DFT results

According to B3LYP, sodium bismuth sulfide (NaBiS2) (Cmmm, #65) (remark: doubtful: it includes the strain energy of another functional's geometry) has an energy relative to the I41/amd ordering of -24.14 meV atom⁻¹.